* CaHgSn (P6₃mc): r2SCAN SC transition temperature (mu star = 0.10) 0.00 K, SC transition temperature (mu star = 0.16) 0.00 K
* ThCoGa (P6̄2m): PBEsol+SOC SC transition temperature (mu star = 0.10) 0.45 K, SC transition temperature (mu star = 0.16) 0.00 K
* SrAu5 (P6/mmm): r2SCAN SC transition temperature (mu star = 0.10) 0.76 K, SC transition temperature (mu star = 0.16) 0.23 K
* CaRhSn₂ (Cmcm): PBEsol+SOC SC transition temperature (mu star = 0.10) 0.00 K, SC transition temperature (mu star = 0.16) 0.00 K
* Rh₃Pb₂Se₂ (R3̄m): PBEsol+SOC SC transition temperature (mu star = 0.10) 1.5 K, SC transition temperature (mu star = 0.16) 0.49 K
* LaNi₂Si (R3̄m): r2SCAN SC transition temperature (mu star = 0.10) 0.30 K, SC transition temperature (mu star = 0.16) 0.00 K